{"compound": "Fe₄MoPt", "space_group": "F4̄3m", "method": "DFT (r2SCAN)", "states at the Fermi level [per eV per atom]": 0.58}
{"compound": "AuBaCeSSe₂", "space_group": "Cmcm", "method": "r²SCAN+rVV10", "computed least direct gap [eV]": 0.72, "computed band gap with spin-orbit coupling [eV]": 0.67}
{"compound": "HfIn₂Zn", "space_group": "P4/mmm", "method": "DFT (r2SCAN)", "permittivity at 633 nm (ε1)": 8.6, "permittivity at 633 nm (ε2)": 30}
{"compound": "Ag₃At₂Cl", "space_group": "Imm2", "method": "r²SCAN+rVV10", "energy above hull [meV/atom]": 54, "density [g/cm³]": 7.51, "formation energy with spin-orbit coupling [eV/atom]": -0.211}
{"compound": "PdSe(100)/La₂GeI₂(0001)", "method": "r²SCAN+rVV10 with HSE06 band edges", "valence offset (film less substrate) [eV]": -0.28, "conduction offset (film less substrate) [eV]": -0.01}
{"compound": "BiSe2", "space_group": "C2/m", "system": "P on Se's site, site 4i at 0.39 0 0.93", "method": "r²SCAN+rVV10 with HSE06 band edges", "transition level above valence band (+3/-1) [eV]": 0.38, "transition level below conduction band (+3/-1) [eV]": 0.65}
{"compound": "Sc3ZnAlIn", "space_group": "I4/mmm", "method": "PET-MAD-S 1.6 (machine-learned potential)", "transverse speed of sound in a polycrystal [km/s]": 2.761, "elastic Debye temperature [K]": 337.1}
{"compound": "AgCd₂InS₄", "space_group": "Cm", "system": "at 300 K", "method": "r²SCAN+rVV10", "lattice thermal conductivity [W/(m K)]": 1.1, "isotopically pure lattice thermal conductivity [W/(m K)]": 1.1, "lattice thermal conductivity in 100 nm grains [W/(m K)]": 0.94, "lattice thermal diffusivity [mm²/s]": 0.71, "isochoric heat capacity [MJ/(m³ K)]": 1.56, "heat capacity weighted anharmonic linewidth percent of frequency": 3.3}
{"compound": "low quartz (silica)", "system": "Ga–N defect pair (Ga_{Si}–N_{O})", "method": "DFT (r2SCAN)", "lowest energy found relative to the nearest pair (charge -2, 3.53 Å apart) [eV]": -0.69, "lowest energy found relative to the nearest pair (charge -2, 3.62 Å apart) [eV]": -0.81}
{"compound": "PtRh₃Si₄Y₂", "space_group": "P4̄m2", "method": "DFT (r2SCAN)", "colour CIELAB (L*)": 75, "colour CIELAB (a*)": 3, "colour CIELAB (b*)": 7, "colour CIELAB (C*)": 7}
{"compound": "AgIrMoW (010) surface", "space_group": "Pmm2", "system": "20.2 Å film", "method": "DFT (r2SCAN)", "computed band gap [eV]": 0.00}
{"compound": "CGaY₃", "space_group": "Imma", "method": "DFT (r2SCAN)", "plasma frequency [eV]": 1.07, "rms Fermi velocity [×10⁵ m/s]": 3.85, "resistivity times mean free path [×10⁻¹⁶ Ω m²]": 172, "lowest plasma frequency [eV]": 1.01, "highest plasma frequency [eV]": 1.16, "resistivity times mean free path along best axis [×10⁻¹⁶ Ω m²]": 145}
{"compound": "S₂SeZr₂", "space_group": "Fddd", "method": "r²SCAN+rVV10", "mean surface energy of the equilibrium shape [J/m²]": 0.79, "share of the equilibrium shape on its main form of face [%]": 36, "flatness of the equilibrium shape": 1.021, "elongation of the equilibrium shape": 1.16, "formation energy of a 5 nm particle [eV per atom]": -1.642}
{"compound": "Hg₂MoO₈W", "space_group": "C2", "method": "DFT (r2SCAN)", "formation energy [eV per atom]": -1.64}
{"compound": "amorphous Nd0.7Ti0.3O1.65 on GaN", "method": "r²SCAN with hybrid band edges", "remark": "a learned potential made the glass; this method failed a lab check: barrier for electrons; 4f levels left out", "electron barrier [eV]": 1.588}
{"compound": "AlBa₂NdO₅", "space_group": "P2₁", "method": "DFT (r2SCAN)", "elastic constant (C11) [GPa]": 117, "elastic constant (C12) [GPa]": 51.7, "elastic constant (C13) [GPa]": 27.8, "elastic constant (C22) [GPa]": 147, "elastic constant (C23) [GPa]": 37.1, "elastic constant (C33) [GPa]": 121}
{"compound": "FeSn₂Ta₆", "space_group": "P6̄2m", "method": "DFT (r2SCAN)", "states at the Fermi level per eV per atom of its element (Ta 5d)": 0.70, "states at the Fermi level per eV per atom of its element (Fe 3d)": 0.69, "states at the Fermi level per eV per atom of its element (Sn 5s)": 0.009, "states at the Fermi level per eV per atom of its element (Sn 5p)": 0.055}
{"compound": "Bi₇Cl₈O₈Pb", "space_group": "I4mm", "method": "HSE06+D3", "volume [Å³ per atom]": 18.2}
{"compound": "GeNdO₈TaTh", "space_group": "I4̄", "method": "DFT (r2SCAN)", "volume [Å³ per atom]": 13.2}
{"compound": "C₉H₁₀N₄S₂", "space_group": "P1̄", "system": "H vacancy (V_{H}), site 2i at 0.13 0.06 0.0", "method": "r²SCAN+rVV10 with HSE06 band edges", "remark": "further charges may be stable", "unpaired electrons (charge 0)": 1, "unpaired electrons (charge -1)": 0.00}
{"compound": "V6Mn5Ru", "space_group": "Immm", "method": "DFT (r2SCAN)", "mean Bader charge (V) [e]": 0.68, "mean Bader charge (Mn) [e]": -0.51, "mean Bader charge (Ru) [e]": -1.56}
{"compound": "MgMoO4", "space_group": "Cmcm", "system": "at 600 K", "method": "DFT (r2SCAN)", "lattice thermal conductivity [W/(m K)]": 3.9, "isotopically pure lattice thermal conductivity [W/(m K)]": 4.0, "lattice thermal conductivity in 100 nm grains [W/(m K)]": 3.3, "lattice thermal diffusivity [mm²/s]": 1.4, "isochoric heat capacity [MJ/(m³ K)]": 2.86, "heat capacity weighted anharmonic linewidth percent of frequency": 3.9}
{"compound": "β-palladium hydride (110) surface", "system": "top layer PdH, then PdH", "method": "DFT (r2SCAN)", "work function [eV]": 4.50}
{"compound": "perovskite-type BErRh₃", "method": "DFT (r2SCAN)", "net moment without 4f moments [μB per formula unit]": 0.48, "magnetisation without 4f moments [T]": 0.078, "spin polarisation at Fermi level percent without 4f moments": 5}
{"compound": "ZnPbP2", "space_group": "I-42d", "method": "PET-MAD-S 1.6 (machine-learned potential)", "bulk modulus [GPa]": 64}
{"compound": "ZrSn3S8", "space_group": "R-3m", "method": "DFT (PBEsol)", "remark": "doubtful", "mean electronic relative permittivity": 8.874, "long-wavelength refractive index (mean over directions)": 2.979}
{"compound": "O₆RuSr₂Tm", "space_group": "P2₁/c", "system": "at 600 K", "method": "DFT (r2SCAN)", "frequency below which heat is carried (50%) [cm-1]": 60, "frequency below which heat is carried (90%) [cm-1]": 194}
{"compound": "rock-salt barium oxide", "space_group": "Fm3̄m", "method": "r²SCAN+rVV10", "bulk modulus [GPa]": 79, "lab value": "bulk modulus = 72 GPa (adiabatic)"}
{"compound": "Fdd2 Ag2O3(010) on Pbcn MgTe2O5(001)", "method": "r²SCAN+rVV10", "work of separation [J/m²]": 1.58, "shortest distance across [Å]": 1.92, "interface dipole [eV]": 1.30}
{"compound": "cadmium telluride", "space_group": "P6₄22", "system": "Cd-site Y (Y_{Cd}), in the growth that favours it most", "method": "r²SCAN+rVV10 with HSE06 band edges", "formation energy with Fermi level at valence band top (charge +1) [eV]": 0.03, "formation energy with Fermi level at valence band top (charge 0) [eV]": 0.95}
{"compound": "Al₂MgSi₂ (101̄0) surface", "space_group": "P3̄m1", "system": "top layer Mg, then AlSi", "method": "DFT (r2SCAN)", "work function [eV]": 3.63}
{"compound": "Br₆K₂NaY", "space_group": "P2₁/c", "method": "r²SCAN+rVV10", "nearest neighbours (Y–Br) [Å]": 2.78, "nearest neighbours (Na–Br) [Å]": 2.89, "nearest neighbours (K–Br) [Å]": 3.25}